Calculated properties

Q: What does LDA give for Al3 S1 Se2 (P3m1, no. 156)?
A: The unit cell volume is 274.2 Å³ and the number of atoms in the cell is 12.

Task: estimate the PET-OMat-S (machine-learned potential) result for ZnSe (zinc monoselenide) (Fm3̄m, no. 225).
Answer: conventional cell volume (8 atoms) 155.8 Å³